First-principles data

r2SCAN run on CuO (space group F4̄3m, no. 216) finished: cell volume V (Z = 4) = 89.32 Å³
r2SCAN+D3(BJ) run on Hf2ZrPbSe8 (space group P3m1) finished: cell volume V (12 atoms) = 312.1 Å³
r2SCAN+D3 run on Cr₂MgO₄ (space group Fd3̄m, no. 227) finished: cell volume V = 573.4 Å³, number of formula units Z = 8, volume per atom = 10.24 Å³
BEEF-vdW run on Ga₂MgRh₂Zn (space group P3̄m1, no. 164) finished: cell volume V (6 atoms) = 90.76 Å³
r2SCAN+rVV10 run on Ti12GeW2O32 (space group Fmmm) finished: cell volume V = 1993 Å³, number of formula units Z = 4, volume per atom = 10.60 Å³
PET-OMat-S+D3(BJ) (machine-learned potential) run on KO4Cl (space group F-43m) finished: cell volume V (24 atoms) = 422.5 Å³
r2SCAN run on Sb (space group P4/mmm) finished: cell volume V (1 atom) = 29.42 Å³
MACE-MPA-0 (machine-learned potential) run on Ba₃O₆V₂ (space group I4/mmm, no. 139) finished: cell volume V (22 atoms) = 361.2 Å³
PBEsol run on YScRhPt (space group P4mm) finished: cell volume V = 73.33 Å³, number of atoms in the cell = 4
r2SCAN run on Ge₂LaNiRu (space group F222, no. 22) finished: cell volume V (Z = 4) = 361.9 Å³, volume per atom = 18.09 Å³
LAK run on GaInN₄ScY (space group Pm, no. 6) finished: cell volume V = 122.2 Å³, number of formula units Z = 1
r2SCAN run on Mg5PdIn6 (space group Immm) finished: cell volume V (24 atoms) = 517.2 Å³